Simulation summary

Formula & Symmetry & Case & Method & Result \\
\hline
KAsF6 & Fm-3m & - & PBE0 & formation energy -2.55 eV/atom \\
Ti6SnBi & Pm-3 & no spin & DFT (PBE) & shear modulus 16 GPa; Young's modulus 46 GPa \\